PbVO3Cl (Pnma)
functional: r²SCAN+rVV10
energy above hull: 0.0 meV/atom
cohesive energy: 5.12 eV/atom
density: 6.08 g/cm³
formation energy with spin-orbit coupling: -2.080 eV/atom